Simulation summary

the Bethe-Salpeter equation for an X-ray absorption spectrum (on r²SCAN's bands) run on tetragonal LiOH (lithium hydroxide) (space group P4/nmm) finished: X-ray absorption cross section at the first maximum of the oxygen K edge from the Bethe–Salpeter equation = 1.556 Mb